DFT results

| crystal | space group | case | theory | remark | result | observed |
|---|---|---|---|---|---|---|
| Au1 Bi2 K5 | R3̄m, rhombohedral | - | MACE-MPA-0+D3(BJ) (machine-learned potential) | - | lowest optical phonon at the zone centre (negative if imaginary) 28.22 cm⁻¹ | - |
| HfI3 | P63/mcm | - | r2SCAN+rVV10 | - | interband ε2 (3 eV) 0.81; interband ε2 (5 eV) 3.1 | - |
| Al7 Ca3 Ga4 | C2/m, monoclinic | - | DFT-r2SCAN | - | nearest neighbours (Ga–Al) 2.57 Å; nearest neighbours (Ca–Ga) 3.07 Å | - |
| Mn1 O3 Zr1 | R3c, rhombohedral | - | r2SCAN+U | - | density 5.28 g/cm³; energy above competing phases 28 meV/atom | - |
| Cu1 Pb1 Sc1 Se3 | Cmcm, orthorhombic | - | DFT-r2SCAN | - | mean electron effective mass 0.65 electron masses | - |
| Al1 O8 Te2 V1 | P2₁/c, monoclinic | - | r2SCAN+rVV10 shifted to the HSE06 gap | - | onset of direct absorption at 1 per μm 3.96 eV; calculated onset above band gap 0.02 eV; onset of direct absorption at 10 per μm 4.53 eV; direct absorption at 589 nm 0.00 per μm; efficiency of an ideal solar cell 0.5 μm thick by direct absorption 0.0 % | - |
| ordered Sc₄ZrMg₀.₅Zn₀.₅ | I4/mmm, tetragonal | - | HSEsol | - | density of states within about 0.4 eV of the Fermi level 0.900 states/eV per atom | - |
| stannite-type Cu₂ZnSiTe₄ | - | - | BLYP+D3(BJ)-ATM | - | lowest optical phonon at the zone centre (negative if imaginary) 47.24 cm⁻¹ | - |
| NaCl-type hafnium carbide | - | - | DFT-r2SCAN | - | formation energy -1.10 eV per atom | formation enthalpy = -219 kJ/mol (NaCl type) |
| Ti5MoIr4 | P4/mmm | - | DFT-r2SCAN | - | mean Bader charge (Ti) 1.46 e; mean Bader charge (Mo) -0.98 e; mean Bader charge (Ir) -1.58 e | - |
| Cs1 K2 Ta1 Te4 | I4̄2m, tetragonal | - | r2SCAN+rVV10 | - | formation energy -0.94 eV per atom | - |
| Mo3 Nb5 | P4/mmm, tetragonal | P = 6 GPa | mBEEF | - | volume 16.2 Å³ per atom | - |
| gadolinium tungstate (Gd₂W₃O₁₂) | Pbcn, orthorhombic | - | r2SCAN shifted to the HSE06 gap | - | onset of direct absorption at 1 per μm 6.25 eV; calculated onset above band gap 0.06 eV; onset of direct absorption at 10 per μm 6.35 eV; direct absorption at 589 nm 0.00 per μm; efficiency of an ideal solar cell 0.5 μm thick by direct absorption 0.0 % | - |
| BaIrF6 | R-3m | - | DFT-r2SCAN | - | electron density of states mass 10 m_e; effective density of conduction states at 300 K 8.1e+20 per cm³; distance to the next conduction band of its spin 2.76 eV; distance to the conduction bottom of the other spin 2.48 eV; hole mass 14 m_e; hole density of states mass 8.5 m_e | - |
| Fe₂P₂O₇·2H₂O | P2₁/c, monoclinic | - | r2SCAN+U | - | energy above hull 0.0 meV/atom; density 3.17 g/cm³ | - |
| Ge1 La1 Se4 Tl1 | Pbca, orthorhombic | hydrogen at an interstitial site | DFT-HSE06 | - | transition level above valence band (+1/-1) 1.37 eV; transition level below conduction band (+1/-1) 0.62 eV | - |
| ordered Mg₀.₅Cd₀.₅As₂ | F222, orthorhombic | 1/1 superlattice | DFT-PBEsol | doubtful | mean electronic relative permittivity 13.04; mean lattice thermal conductivity at 300 K 3.482 W/(m K); mean lattice thermal conductivity at 300 K with a single isotope of each element 3.504 W/(m K); long-wavelength refractive index (mean over directions) 3.611 | - |
| Cs2 Pm2 S6 Zr1 | C2/m, monoclinic | - | r2SCAN+rVV10 | - | hole mass (along b) 0.63 m_e; hole mass (along a) 0.68 m_e; hole mass (normal to the ab plane) 24 m_e | - |
| Fe6Ni5Rh | Cmmm | - | DFT-r2SCAN | - | bulk modulus 195 GPa | - |
| chromium antimonate (CrSbO₄) | I4̄m2, tetragonal | - | r2SCAN+U | - | net magnetic moment 0.00 μB per atom | - |
| ordered BeSiP₁.₅Sb₀.₅ | C2, monoclinic | - | DFT-PBEsol | - | mean electron effective mass 0.27 electron masses | - |
| Sr4BiSbO | I4mm | - | r2SCAN+rVV10 and r2SCAN | - | strongest infrared line 294 cm-1; strongest infrared line's intensity 1450 km/mol; total infrared intensity 2909 km/mol; highest polar longitudinal frequency 333 cm-1 | - |
| Ag1 Bi1 Fe2 O8 | P1, triclinic | (1̄12) surface, Ag-terminated, with O beneath and, on the other side, Bi-terminated, with O beneath | DFT-r2SCAN | - | mean surface energy 0.48 J/m²; mean tensile surface stress averaged over directions 0.1 N/m | - |
| Ga3 Pd2 Sc3 | P6̄2m, hexagonal | - | DFT-r2SCAN | - | width of hyperbolic range 0.00 eV; mean interband ε2 from 800 to 2500 nm 42 | - |
| Ag3 Li1 O6 Pt2 | C2/m, monoclinic | - | r2SCAN shifted to the HSE06 gap | - | refractive index at long wavelengths 2.64; electronic permittivity 6.98; refractive index at 589 nm 2.86; birefringence at long wavelengths 0.070; birefringence at 589 nm 0.070; onset of direct absorption at 1 per μm 2.73 eV | - |
| As2 Ge1 Sr1 | I4̄2d, tetragonal | - | r2SCAN+rVV10 | - | energy above hull 75 meV/atom; cohesive energy 3.70 eV/atom; density 4.89 g/cm³ | - |
| Ag2 In1 Sr3 | P4/mmm, tetragonal | - | DFT-r2SCAN | - | states at the Fermi level per eV per atom of its element (Sr 4d) 0.69; states at the Fermi level per eV per atom of its element (Ag 4d) 0.023; states at the Fermi level per eV per atom of its element (In 5s) 0.039; states at the Fermi level per eV per atom of its element (In 5p) 0.69 | - |
| Cu1 Ru2 Y4 | R3̄m, rhombohedral | - | DFT-r2SCAN | - | bulk modulus 85 GPa | - |
| SrMgRhSn2 | P4/nmm | - | DFT-r2SCAN | - | electrons per atom (filled shells, Rh 4d) 8.6; band centre from the Fermi level (filled shells, Rh 4d) -2.28 eV; electrons per atom (filled shells, Sn 5s) 1.6; band centre from the Fermi level (filled shells, Sn 5s) -7.46 eV; electrons per atom (filled shells, Sn 5p) 3.3; band centre from the Fermi level (filled shells, Sn 5p) -2.35 eV | - |
| Gd1 Li1 O2 | P2₁/c, monoclinic | - | DFT-HSE06 | - | calculated band gap 5.33 eV | - |
| La2 Rh1 Sn4 | Amm2, orthorhombic | (010) surface, thickness t = 11.5 Å | HISS | doubtful: it includes the strain energy of another functional's geometry | surface energy 1.19 J/m² | - |
| Ag1 Cl6 Fr2 Gd1 | Fm3̄m, cubic | - | r2SCAN+rVV10 | - | Curie Weiss temperature -0.71 K | - |